Calculated properties

According to DFT (r2SCAN), trigonal Ge6Nb10S (space group P-31m, #162) has a unit-cell volume of 279.6 Å³, a number of formula units Z of 1 and a volume per atom of 16.45 Å³. At the optB88-vdW level, monoclinic BaSrTe4Ti (space group P2_1/m, #11) shows a cell volume of 519.8 Å³ and a number of formula units Z of 2. At the r²SCAN+rVV10 level, C6H11O5N (space group P1) shows a cell volume of 180.3 Å³ and a number of atoms in the cell of 23. At the r²SCAN+rVV10 level, orthorhombic Ac3InS6 (space group Cmc2_1, #36) shows a conventional cell volume (40 atoms) of 1166 Å³. According to PET-OMAD-S (machine-learned potential), monoclinic BrCdS2Sb (space group C2/m, #12) has a unit cell volume of 478.2 Å³ and a number of formula units Z of 4. According to DFT (PBEsol), monoclinic La6N4OS (space group C2/m, #12) has a cell volume (Z = 2) of 452.9 Å³. According to DFT (r2SCAN), rhombohedral BrC7Ga4Hf10Sc2 (space group R-3m, #166) has a unit cell volume (hexagonal axes) of 1130 Å³ and a number of formula units Z of 3. According to DFT (PBEsol), rhombohedral Cr2Ti3 (space group R-3m, #166) has a unit cell volume (hexagonal axes) of 211.9 Å³ and a number of atoms in the cell of 15. According to DFT (PBEsol), tetragonal BiFrMn (space group P4/nmm, #129) has a volume of the unit cell (Z = 2) of 210.2 Å³. According to DFT (r2SCAN), tetragonal RhRu3Sn8 (space group P422, #89) has a cell volume V (12 atoms) of 235.3 Å³. At the PET-MAD-S 1.6 (machine-learned potential) level, monoclinic CdMg3Se3Te3Zn2 (space group Cm, #8) shows a unit cell volume of 686.7 Å³, a number of formula units Z of 2 and a volume per atom of 28.61 Å³. At the DFT (PBE) level, tetragonal Cl2CsISn (space group P4/mmm, #123) shows a unit cell volume of 201.1 Å³, a number of atoms in the cell of 5 and a volume per atom of 40.21 Å³. According to r²SCAN+rVV10, tetragonal Cl5NbORb2 (space group I4mm, #107) has a cell volume V of 476.1 Å³ and a number of formula units Z of 2. At the MACE-MPA-0+D3(BJ) (machine-learned potential) level, tetragonal KO2Sc (space group I4_1/amd, #141) shows a unit cell volume (16 atoms) of 222.9 Å³ and a volume per atom of 13.93 Å³. At the DFT (r2SCAN) level, trigonal BPdZr (space group P321, #150) shows a cell volume of 735.5 Å³ and a number of atoms in the cell of 54. At the r²SCAN-L level, cubic CaLa2O4 (space group Fd-3m, #227) shows a cell volume V of 1037 Å³ and a number of formula units Z of 8.